Calculated properties

crystal; symmetry; theory; result
KRb3Tl4S4; P3m1; DFT (PBEsol); "unit-cell volume (12 atoms) 392.0 Å³; volume per atom 32.66 Å³"
MgCd2Sn2Te5; I-4m2; vdW-DF3-opt2; unit-cell volume (20 atoms) 767.3 Å³
BaCaZnNSb; P21/m; MACE-MPA-0 (machine-learned potential); "unit-cell volume (Z = 2) 254.4 Å³; volume per atom 25.44 Å³"
ZrSiO4 (zirconium silicate); I-4m2; r2SCAN meta-GGA; "unit-cell volume 280.3 Å³; number of formula units Z 2"